DFT results

Crystal, Theory, Work of separation per unit area [J/m^2], Smallest cross-interface atomic separation [angstrom], Interfacial dipole shift [eV]
LiCoO2(10-14) covered by SrTiO3(100), r²SCAN+rVV10, 2.54, 1.95, 0.0187
P-3m1 MgCl2(0001) on Fm-3m LiCl(100), r²SCAN+rVV10, 0.173, 3.45, 0.0906